{"formula": "TiCr4Ge3", "sg": "No. 140", "xc": "DFT-LDA", "magnetic moment [μB/formula unit]": 0.00}
{"formula": "Rb2CuNiF6", "sg": "No. 225", "xc": "r²SCAN", "remark": "another spin order may be lower", "magnetic moment [μB/formula unit]": 2.08}
{"formula": "CrSi3", "sg": "P2/c", "xc": "r²SCAN", "total spin moment [μB/formula unit]": 0.00}
{"formula": "W2Fe3P", "sg": "No. 194", "xc": "GGA-PBEsol", "remark": "other calculations of this phase find no net moment", "magnetic moment [μB/formula unit]": 2.06}
{"formula": "Mn4Ru8SbAs3", "sg": "No. 221", "xc": "PBEsol+SOC", "remark": "another spin order may be lower", "magnetic moment per formula unit [μB]": 15.85}
{"formula": "V6PdSi", "sg": "No. 200", "xc": "r²SCAN", "net moment per formula unit [μB]": 2.44}
{"formula": "FeCo4RuBe24Al4Si2", "sg": "P3m1", "xc": "r²SCAN", "magnetic moment [μB/formula unit]": 0.00}
{"formula": "Gd3SnGe4", "sg": "No. 190", "xc": "PBE+U", "magnetic moment [μB per formula unit]": 0.00}
{"formula": "CaYMo2O8", "sg": "No. 82", "xc": "r2SCAN+U", "net magnetic moment [μB/formula unit]": 0.00}
{"formula": "CoRuNi2Si2", "sg": "No. 31", "xc": "PBEsol+SOC", "remark": "another spin order may be lower", "net magnetic moment [μB per formula unit]": 1.08}
{"formula": "Cs2USe2Br2", "sg": "No. 139", "xc": "r2SCAN+rVV10", "total magnetic moment per formula unit [μB]": 0.00}
{"formula": "MoReC", "sg": "P63mc", "xc": "r²SCAN", "total spin moment per formula unit [μB]": 0.00}
{"formula": "cubic perovskite strontium zirconate", "xc": "r²SCAN", "magnetic moment [μB/formula unit]": 0.00}
{"formula": "L10 NiFe", "xc": "LDA+SOC", "remark": "not the ground state", "total spin moment [μB/formula unit]": 0.00}
{"formula": "Zn4Fe2O7", "sg": "No. 10", "xc": "r2SCAN+U", "net magnetic moment [μB per formula unit]": 0.00}
{"formula": "U3Zr4P8", "sg": "R-3m", "xc": "r²SCAN", "total magnetic moment [μB/formula unit]": 6.59}